First-principles data

Q: What does RPBE give for the (103) face of Ru2PaGe2 in I4/mmm, No. 139?
A: The nitrogen adsorption energy calculated with the RPBE functional is -0.62 eV.

Task: estimate the r2SCAN result for TaYCa2O6 in P2_1/c, No. 14.
Answer: C44 84.5 GPa, C55 72.9 GPa, C66 91.1 GPa, C15 0.3 GPa, C25 13.9 GPa and C35 -17.0 GPa

Task: estimate the r2SCAN+rVV10 result for Na2HfB2O6 in R-3, No. 148.
Answer: net magnetic moment μ 0.00 μ_B/atom

Task: estimate the r2SCAN+U result for TaNbV2O6 in R3.
Answer: phonon free energy at 50 K 65 meV atom⁻¹, phonon free energy at 100 K 64 meV atom⁻¹, phonon free energy at 200 K 56 meV atom⁻¹, phonon free energy at 298 K 40 meV atom⁻¹, phonon free energy at 600 K -44 meV atom⁻¹ and phonon free energy at 1000 K -211 meV atom⁻¹